Computed values

At the optB88-vdW level, InZrLu2 [#123] shows an average DOS within approximately ±0.2 eV of the Fermi level of 0.961 states/eV per atom and a mean Fermi speed of 3.220 10⁵ m/s. At the DFT (r2SCAN) level, CuCo2W [#139] shows an average DOS within approximately ±0.2 eV of the Fermi level of 0.520 states/eV per atom and a mean Fermi speed of 4.149 10⁵ m/s. At the MS2 level, TaTiK2O6 [#225] shows an average DOS within approximately ±0.2 eV of the Fermi level of 0.470 states/eV per atom. According to vdW-DF2, Ga2La4N [#139] (remark: doubtful: it relaxed to a cell whose proportions differ from the given one's by over 8%) has an average DOS within approximately ±0.2 eV of the Fermi level of 0.801 states/eV per atom. According to DFT (PBEsol), CuIn4 [Pm-3m] (remark: doubtful) has an average DOS within approximately ±0.2 eV of the Fermi level of 0.380 states/eV per atom. At the optB88-vdW level, RuTa2 [#12] (uniaxial [100] strain of -2.4%) shows an average DOS within approximately ±0.2 eV of the Fermi level of 0.717 states/eV per atom. At the PBEsol+D3(BJ) level, BaAg2SnO4 [I222] shows an average DOS within approximately ±0.2 eV of the Fermi level of 0.052 states/eV per atom. At the r2SCAN+SOC level, AuPt (100) [#65] (slab thickness = 6.9 Å) shows an average DOS within approximately ±0.2 eV of the Fermi level of 0.703 states/eV per atom. According to TM, BiTe [#225] (same cell size and shape as InTe) has an average DOS within approximately ±0.2 eV of the Fermi level of 0.678 states/eV per atom and a mean Fermi speed of 13.27 10⁵ m/s. According to BEEF-vdW, Cu7Ni3 [#12] has an average DOS within approximately ±0.2 eV of the Fermi level of 0.556 states/eV per atom. At the DFT (r2SCAN) level, AgPd2Sn4 [R-3m] (remark: doubtful) shows an average DOS within approximately ±0.2 eV of the Fermi level of 0.345 states/eV per atom. According to hybrid DFT (HSE06), Mo3NbCN3 [#156] has an average DOS within approximately ±0.2 eV of the Fermi level of 0.242 states/eV per atom. According to DFT (PBEsol), Zn2Ni4La [#139] has an average DOS within approximately ±0.2 eV of the Fermi level of 0.711 states/eV per atom, a Hill shear modulus of 45.19 GPa, an isotropic Young's modulus in the Voigt–Reuss–Hill (VRH) scheme of 121.6 GPa, an elastic constant C11 of 193.8 GPa, an elastic constant C12 of 115.1 GPa and an elastic constant C13 of 91.96 GPa. According to DFT (PBEsol), PdMnTe4 (010) [#12] (slab thickness = 6.0 Å) has an average DOS within approximately ±0.2 eV of the Fermi level of 0.585 states/eV per atom, a spin polarisation of the electronic states near the Fermi level of -1.71 % and a largest local spin magnetic moment μ_spin of 3.832 μB. According to rMS-RPBEl, Nb3Pt2 [P63/mmc] has an average DOS within approximately ±0.2 eV of the Fermi level of 0.878 states/eV per atom. At the TM level, Al3NiFe2 [#123] shows an average DOS within approximately ±0.2 eV of the Fermi level of 0.774 states/eV per atom, a spin polarisation of the electronic states near the Fermi level of -58.72 % and a largest local spin magnetic moment μ_spin of 0.456 μB.